Computed values

Compound & Space group & measured & Method & Result \\
\hline
CrB2 & R-3m & - & r2SCAN & single-crystal elastic constant C11 607 GPa; single-crystal elastic constant C12 117 GPa; single-crystal elastic constant C13 95.0 GPa; single-crystal elastic constant C33 672 GPa; single-crystal elastic constant C44 243 GPa; single-crystal elastic constant C14 6.8 GPa \\
Pd3Li2B & P4_332 & a = 6.7 Å (polycrystal, electron diffraction) & revPBE+D3 & lattice parameter a 6.668 Å \\
PtLaGeSi & P2_1/m & - & r2SCAN+SOC & DOS near E_F (about ±0.4 eV) 0.341 states/eV per atom \\
SnNi14Sb & P4/mmm & - & r2SCAN & DOS at E_F with SOC 0.97 per eV per atom \\